Computed values

compound; space group; theory; tuned percentage of short-range HF exchange [%]; spread of the WF selected for tuning [Å²]
Be5 S1 Te4; C2, #5; an optimally tuned hybrid (PBE-based); 36.5; 2.90